Crystal  Space group  Theory  Remark  Result
BaBiVO<sub>5</sub>  No. 1  r2SCAN+rVV10  -  magnetic moment 0.00 μB per formula unit
Rb<sub>2</sub>Pd<sub>3</sub>S<sub>4</sub>  No. 69  r2SCAN+rVV10  -  total spin moment 0.00 μB/formula unit
Ba<sub>2</sub>Cu<sub>2</sub>HfTe<sub>5</sub>  No. 12  r²SCAN  -  magnetic moment per formula unit 0.00 μB
CaNiRu<sub>2</sub>B<sub>2</sub>  No. 65  r²SCAN  -  net moment 0.00 μB/formula unit
MgRhF6  R-3  mBEEF  -  net moment per formula unit 1.00 μB
Na<sub>2</sub>PdSn  No. 216  r²SCAN  -  magnetic moment 0.00 μB per formula unit
TaNbNi6  P4/mmm  PBE  other calculations of this phase find no net moment  net magnetisation 1.28 μB per formula unit
Fe<sub>3</sub>TlTe<sub>3</sub>  No. 176  HSE06  -  net magnetisation per formula unit 7.76 μB
HfVO<sub>4</sub>  No. 65  LAK  other calculations of this phase find no net moment  total magnetic moment 1.00 μB per formula unit
K<sub>4</sub>FeTe<sub>3</sub>O<sub>12</sub>  No. 160  r²SCAN  -  total spin moment per formula unit 0.00 μB
La2VAlO6  P4/mmm  PBEsol  another spin order may be lower  net moment 1.72 μB/formula unit
Ti<sub>4</sub>CrC<sub>5</sub>  No. 166  LDA  -  total spin moment per formula unit 0.15 μB
SnBi4Sb4Se  I4  r2SCAN+rVV10  -  net magnetisation per formula unit 0.00 μB
Ce<sub>2</sub>AuSi<sub>3</sub>  No. 187  r²SCAN  -  net magnetisation 0.00 μB per formula unit
AcGaO<sub>3</sub>  No. 167  r2SCANh  -  net magnetisation 0.00 μB per formula unit
Rb<sub>4</sub>(SO<sub>4</sub>)Te  No. 26  HSE06  -  total magnetic moment 0.00 μB/formula unit
Ni<sub>4</sub>TiGeO<sub>8</sub>  No. 216  HSE03  other calculations of this phase find no net moment  net magnetic moment 8.00 μB per formula unit
MgS  F-43m  r2SCANh  -  total magnetic moment 0.00 μB per formula unit
Fe<sub>2</sub>SnGe  No. 164  r²SCAN  the magnetic order is undecided  net magnetic moment 3.2 μB/formula unit
HgCdSe<sub>2</sub>  No. 115  r²SCAN  -  total magnetic moment 0.00 μB/formula unit
PtCoGa  No. 12  r²SCAN  another spin order may be lower  total spin moment 1.39 μB per formula unit
CuNb(BO<sub>3</sub>)<sub>2</sub>  No. 148  r²SCAN  -  magnetic moment 0.00 μB per formula unit
Fe3CoNi8  Pmmm  PBEsol  another spin order may be lower  magnetic moment 14.52 μB/formula unit
MnF  No. 166  HSE06  -  total magnetic moment per formula unit 0.00 μB
YAl<sub>2</sub>As  No. 123  r²SCAN  -  total magnetic moment 0.00 μB/formula unit
Cr<sub>3</sub>N<sub>2</sub>  No. 139  r²SCAN  -  magnetic moment 2.04 μB/formula unit
BiHgF<sub>6</sub>  No. 225  r²SCAN  -  net moment per formula unit 0.00 μB
Gd<sub>2</sub>OSe<sub>2</sub>  No. 62  HSE06  other calculations of this phase find no net moment  magnetic moment 14.0 μB per formula unit
orthorhombic Cl2F2Ru  Pbam, orthorhombic  r2SCAN+rVV10  -  magnetic moment 0.00 μB per formula unit
cubic perovskite SrFeO3  Pm-3m  r²SCAN  -  total magnetic moment 3.89 μB/formula unit
LaY<sub>2</sub>Pd  No. 62  r²SCAN  -  magnetic moment per formula unit 0.89 μB
USeAs  No. 129  mBEEF  -  total spin moment per formula unit 2.62 μB